First-principles data

PET-OMat-S (machine-learned potential) gives FeV4S4 (space group I4/m) a unit-cell volume of 251.7 Å³, a number of formula units Z of 2 and a volume per atom of 13.98 Å³.
GFN1-xTB (tight binding) predicts that 1T-WS2 (space group P-3m1) has a cell volume of 48.88 Å³ and a number of formula units Z of 1.
HSE06 gives Bi2K3Cs3 (space group P3m1) a unit-cell volume of 417.4 Å³ and a number of atoms in the cell of 8.
MS1 predicts that Sc4MoIr3 (space group I4/mmm) (remark: doubtful) has a unit cell volume of 272.9 Å³, a number of formula units Z of 2 and a volume per atom of 17.06 Å³.
PBEsol predicts that alpha-cristobalite GeO2 (space group P41212) has a cell volume (Z = 4) of 178.2 Å³ and a volume per atom of 14.85 Å³.
PBE0 gives NaYSSe (space group R3m) a unit cell volume (hexagonal axes, Z = 3) of 288.2 Å³.
r2SCAN+SOC predicts that Cd2ZnS3 (space group P3m1) has a cell volume V of 140.1 Å³, a number of formula units Z of 1 and a volume per atom of 23.36 Å³.
SevenNet-l3i5 (machine-learned potential) predicts that Ta2LiKO6 (space group Pmm2) has a unit cell volume of 129.7 Å³ and a number of formula units Z of 1.
PBEsol gives Mo2Nb3 (space group Fmmm) a volume of the unit cell (Z = 4) of 330.5 Å³.
PET-OMat-S (machine-learned potential) gives AgSi2Bi2As (space group Cc) a volume of the unit cell of 695.1 Å³ and a number of atoms in the cell of 24.
PET-OMAD-S (machine-learned potential) predicts that TaNbS4 (space group I41md) has a unit-cell volume (24 atoms) of 469.3 Å³ and a volume per atom of 19.55 Å³.
PBEsol predicts that K2NiF4-type HfSr2O4 has a volume of the conventional unit cell of 208.7 Å³ and a number of formula units Z of 2.